Simulation summary

When Rb2MnGeI6 [P1] is calculated with HSE, the sizes of the largest moments within atomic spheres (Mn) is 4.48 μB.
When AgCrS2O8 [C2/m, monoclinic] is calculated with HSE, the sizes of the largest moments within atomic spheres (Cr) is 2.45 μB.
When SrCrSi4O10 [P4/ncc] is calculated with HSE, the sizes of the largest moments within atomic spheres (Cr) is 3.04 μB.
We ran HSE on CrICl2 [C2/m, monoclinic] and found that its sizes of the largest moments within atomic spheres (Cr) is 2.84 μB.
When NbZnSr2O6 [P2_1/c, monoclinic] is calculated with HSE, the sizes of the largest moments within atomic spheres (O) is 0.16 μB and the sizes of the largest moments within atomic spheres (Zn) is 0.12 μB.
We ran HSE on FeSr2TlO5 [Cmc2_1, orthorhombic] and found that its sizes of the largest moments within atomic spheres (Fe) is 3.75 μB and its sizes of the largest moments within atomic spheres (O) is 0.21 μB.
When Fe5Co3Ca2Sr6O24 [P2, monoclinic] is calculated with HSE, the sizes of the largest moments within atomic spheres (Fe) is 3.46 μB, the sizes of the largest moments within atomic spheres (Co) is 2.64 μB and the sizes of the largest moments within atomic spheres (O) is 0.20 μB.
We ran HSE on CrRb2F5 [Pnma, orthorhombic] and found that its sizes of the largest moments within atomic spheres (Cr) is 2.39 μB.
We ran HSE on CsPaV2O7 [P4/mmm] and found that its sizes of the largest moments within atomic spheres (V) is 0.69 μB.
We ran HSE on Cu2YSrBaTlO7 [Pm, monoclinic] and found that its sizes of the largest moments within atomic spheres (Cu) is 0.68 μB.
When VSrLiF6 [P-31c, trigonal] is calculated with HSE, the sizes of the largest moments within atomic spheres (V) is 1.55 μB.
We ran HSE on NiAgNa2F6 [P2_1/c, monoclinic] and found that its sizes of the largest moments within atomic spheres (Ni) is 1.71 μB and its sizes of the largest moments within atomic spheres (Ag) is 0.60 μB.
We ran HSE on Pa2F9 [I-43m, cubic] and found that its sizes of the largest moments within atomic spheres (Pa) is 0.41 μB.
When Ti2Fe5SiB2 [P4/mbm] is calculated with HSE, the sizes of the largest moments within atomic spheres (Fe) is 2.10 μB.
When KMnCmWO6 [P2_1, monoclinic] is calculated with HSE, the sizes of the largest moments within atomic spheres (Cm) is 6.48 μB and the sizes of the largest moments within atomic spheres (Mn) is 4.18 μB.
When CsAg2CeBr6 [R3] is calculated with HSE, the sizes of the largest moments within atomic spheres (Ce) is 0.99 μB.